At the r2SCAN+rVV10 shifted to the HSE06 gap level, C16H10N4O4 in P-1, #2 shows a refractive index in the long-wavelength limit of 1.77, an ion-clamped dielectric constant of 3.14, a real part of the complex refractive index at 589 nm of 1.83, a long-wavelength Δn of 0.356, an optical anisotropy Δn (589 nm) of 0.407 and a V-number of 18.
At the r2SCAN+rVV10 level, Gd(C2O4)Cl·3H2O in P2_1/c, #14 shows an EFG tensor eigenvalue Vzz for Gd of 11.0 ×10²¹ V/m², an electric field gradient asymmetry η at the gadolinium nucleus of 0.90, a modulus of the gadolinium nuclear quadrupole coupling e²Qq/h of 338 MHz, a highest nuclear quadrupole resonance frequency of gadolinium of 191 MHz, an EFG tensor eigenvalue Vzz for Cl of 0.88 ×10²¹ V/m² and an electric field gradient asymmetry η at the chlorine nucleus of 0.95.
According to r2SCAN+D3(BJ), a 2D form of AsClTe in P3m1, #156 (2L) has a cleaving energy of 0.54 J m-2.
According to r2SCAN+U+rVV10, vanadium(III) bromide in P-1, #2 (600 K) has a lattice thermal conductivity of 1.1 W/mK, a lattice thermal conductivity without isotope scattering of 1.1 W/mK, a lattice thermal conductivity including grain-boundary scattering (100 nm grains) of 0.95 W/mK, a lattice thermal diffusivity αL of 0.72 mm²/s, a ρc_v of 1.49 MJ/(m³ K) and a heat-capacity-weighted relative anharmonic linewidth (% of phonon frequency) of 5.1.